We ran r2SCAN on V$_2$Al$_5$Ge$_5$ (Cmcm) and found that its cell volume (Z = 4) is 785.3 Å³. We ran PBEsol on NbFeGa5 (P4/mmm) and found that its cell volume is 105.2 Å³ and its number of formula units Z is 1. We ran HSE06 on Sr2BiAsO2Te3 (Cm) and found that its cell volume is 491.5 Å³ and its number of formula units Z is 2. When Ga$_4$P$_2$AsSb (R3m) is calculated with PBEsol, the cell volume (hexagonal axes) is 545.8 Å³ and the number of formula units Z is 3.